Y8C3Te2 (P-1, No. 2) was studied in DFT (r2SCAN), where its mean Bader basin volume (Y) equals 22.2 Å³, its mean Bader basin volume (C) equals 22.1 Å³ and its mean Bader basin volume (Te) equals 45.6 Å³.
MnCo (Pm-3m) was studied in DFT (r2SCAN), where its mean Bader basin volume (Mn) equals 10.5 Å³ and its mean Bader basin volume (Co) equals 12.4 Å³.
Within r2SCAN+rVV10, BiMnSe2Br (Pnma, No. 62) is found to have a mean Bader basin volume (Bi) of 24.4 Å³, a mean Bader basin volume (Mn) of 12.5 Å³, a mean Bader basin volume (Se) of 29.2 Å³ and a mean Bader basin volume (Br) of 32.3 Å³.
Within DFT (r2SCAN), CoRhGaAl (F-43m, No. 216) is found to have a mean Bader basin volume (Co) of 13.7 Å³, a mean Bader basin volume (Rh) of 20.1 Å³, a mean Bader basin volume (Ga) of 11.4 Å³ and a mean Bader basin volume (Al) of 5.3 Å³.
CeRh6Ge4 (P-6m2, No. 187) was studied in DFT (r2SCAN), where its mean Bader basin volume (Ce) equals 19.1 Å³, its mean Bader basin volume (Rh) equals 16.6 Å³ and its mean Bader basin volume (Ge) equals 13.2 Å³.
Pb2HgO2IBr (Cm, No. 8) was studied in r2SCAN+rVV10, where its mean Bader basin volume (Pb) equals 24.0 Å³, its mean Bader basin volume (Hg) equals 21.5 Å³, its mean Bader basin volume (O) equals 13.6 Å³, its mean Bader basin volume (I) equals 40.2 Å³ and its mean Bader basin volume (Br) equals 34.0 Å³.
Hf2PTe (P63/mmc, No. 194) was studied in DFT (r2SCAN), where its mean Bader basin volume (Hf) equals 14.5 Å³, its mean Bader basin volume (P) equals 22.8 Å³ and its mean Bader basin volume (Te) equals 31.8 Å³.
VSe2 (R-3m) was studied in r2SCAN+rVV10, where its mean Bader basin volume (V) equals 9.7 Å³ and its mean Bader basin volume (Se) equals 26.6 Å³.
Within DFT (r2SCAN), Sr2CaPtO6 (P21/c) is found to have a mean Bader basin volume (Sr) of 16.6 Å³, a mean Bader basin volume (Ca) of 10.8 Å³, a mean Bader basin volume (Pt) of 11.0 Å³ and a mean Bader basin volume (O) of 13.8 Å³.
Within DFT (r2SCAN), Hf3RhPd2Al3 (P-62m, No. 189) is found to have a mean Bader basin volume (Hf) of 14.3 Å³, a mean Bader basin volume (Rh) of 29.3 Å³, a mean Bader basin volume (Pd) of 26.3 Å³ and a mean Bader basin volume (Al) of 9.9 Å³.
Within r2SCAN+rVV10, Fr2AuOH (P21/m, No. 11) is found to have a mean Bader basin volume (Fr) of 41.3 Å³, a mean Bader basin volume (Au) of 43.8 Å³, a mean Bader basin volume (O) of 19.4 Å³ and a mean Bader basin volume (H) of 3.9 Å³.
Within DFT (r2SCAN), AgScW2O8 (C2/c, No. 15) is found to have a mean Bader basin volume (Ag) of 16.9 Å³, a mean Bader basin volume (Sc) of 8.5 Å³, a mean Bader basin volume (W) of 9.1 Å³ and a mean Bader basin volume (O) of 13.0 Å³.
Within DFT (r2SCAN), tetragonal spinel Cu2GeO4 is found to have a mean Bader basin volume (Cu) of 9.4 Å³, a mean Bader basin volume (Ge) of 7.9 Å³ and a mean Bader basin volume (O) of 12.2 Å³.
LaYPSe (R3m, No. 160) was studied in r2SCAN+rVV10, where its mean Bader basin volume (La) equals 22.5 Å³, its mean Bader basin volume (Y) equals 15.7 Å³, its mean Bader basin volume (P) equals 31.0 Å³ and its mean Bader basin volume (Se) equals 32.6 Å³.
Within DFT (r2SCAN), SrNi2In5 (Immm, No. 71) is found to have a mean Bader basin volume (Sr) of 21.0 Å³, a mean Bader basin volume (Ni) of 17.8 Å³ and a mean Bader basin volume (In) of 24.0 Å³.
Sr2RuTaO6 (C2/m, No. 12) was studied in DFT (r2SCAN), where its mean Bader basin volume (Sr) equals 15.8 Å³, its mean Bader basin volume (Ru) equals 11.3 Å³, its mean Bader basin volume (Ta) equals 8.9 Å³ and its mean Bader basin volume (O) equals 12.3 Å³.
Within DFT (r2SCAN), Sc6Rh2Pd (Fmmm) is found to have a mean Bader basin volume (Sc) of 14.6 Å³, a mean Bader basin volume (Rh) of 29.2 Å³ and a mean Bader basin volume (Pd) of 27.9 Å³.
Hf3PN6 (Cmc21, No. 36) was studied in DFT (r2SCAN), where its mean Bader basin volume (Hf) equals 10.4 Å³, its mean Bader basin volume (P) equals 3.5 Å³ and its mean Bader basin volume (N) equals 13.1 Å³.
MgCo2(PO4)2F2 (P-1) was studied in r2SCAN+U, where its mean Bader basin volume (Mg) equals 4.6 Å³, its mean Bader basin volume (Co) equals 7.6 Å³, its mean Bader basin volume (P) equals 2.8 Å³, its mean Bader basin volume (O) equals 15.0 Å³ and its mean Bader basin volume (F) equals 13.1 Å³.
Ni2NbSb (P63/mmc, No. 194) was studied in DFT (r2SCAN), where its mean Bader basin volume (Ni) equals 12.8 Å³, its mean Bader basin volume (Nb) equals 14.3 Å³ and its mean Bader basin volume (Sb) equals 19.8 Å³.
Within r2SCAN+rVV10, SrYCuTe3 (Cmcm, No. 63) is found to have a mean Bader basin volume (Sr) of 20.4 Å³, a mean Bader basin volume (Y) of 15.9 Å³, a mean Bader basin volume (Cu) of 16.2 Å³ and a mean Bader basin volume (Te) of 41.2 Å³.
Cs3TlF6 (I4/mmm, No. 139) was studied in DFT (r2SCAN), where its mean Bader basin volume (Cs) equals 38.8 Å³, its mean Bader basin volume (Tl) equals 15.3 Å³ and its mean Bader basin volume (F) equals 18.0 Å³.
Within DFT (r2SCAN), Ti2NbAuC (P4/mmm) is found to have a mean Bader basin volume (Ti) of 10.1 Å³, a mean Bader basin volume (Nb) of 14.2 Å³, a mean Bader basin volume (Au) of 27.7 Å³ and a mean Bader basin volume (C) of 12.4 Å³.
Pd2Cu5Si (Pbam, No. 55) was studied in DFT (r2SCAN), where its mean Bader basin volume (Pd) equals 15.7 Å³, its mean Bader basin volume (Cu) equals 11.4 Å³ and its mean Bader basin volume (Si) equals 11.4 Å³.
C14H12O3 (P-1, No. 2) was studied in r2SCAN+rVV10, where its mean Bader basin volume (C) equals 10.1 Å³, its mean Bader basin volume (H) equals 6.2 Å³ and its mean Bader basin volume (O) equals 15.4 Å³.
Within DFT (r2SCAN), V2NiPd8 (C2/m, No. 12) is found to have a mean Bader basin volume (V) of 10.0 Å³, a mean Bader basin volume (Ni) of 11.6 Å³ and a mean Bader basin volume (Pd) of 15.8 Å³.
Within DFT (r2SCAN), ZrTi3 (Pmmn) is found to have a mean Bader basin volume (Zr) of 21.4 Å³ and a mean Bader basin volume (Ti) of 18.0 Å³.
Within DFT (r2SCAN), perovskite-type TmRh3B is found to have a mean Bader basin volume (Tm) of 13.4 Å³, a mean Bader basin volume (Rh) of 17.1 Å³ and a mean Bader basin volume (B) of 6.3 Å³.
Within DFT (r2SCAN), In8Se (I4/mmm) is found to have a mean Bader basin volume (In) of 26.5 Å³ and a mean Bader basin volume (Se) of 26.6 Å³.
Within r2SCAN+rVV10, RaLaAgTe3 (Cmcm, No. 63) is found to have a mean Bader basin volume (Ag) of 23.2 Å³, a mean Bader basin volume (Ra) of 32.9 Å³, a mean Bader basin volume (La) of 23.1 Å³ and a mean Bader basin volume (Te) of 44.0 Å³.
Within r2SCAN+U, Ca3GdTi4O12 (Pm, No. 6) is found to have a mean Bader basin volume (Ca) of 11.3 Å³, a mean Bader basin volume (Gd) of 13.9 Å³, a mean Bader basin volume (Ti) of 6.9 Å³ and a mean Bader basin volume (O) of 12.6 Å³.
Ti4CrGa3 (I4/mmm, No. 139) was studied in DFT (r2SCAN), where its mean Bader basin volume (Ti) equals 11.4 Å³, its mean Bader basin volume (Cr) equals 16.5 Å³ and its mean Bader basin volume (Ga) equals 19.3 Å³.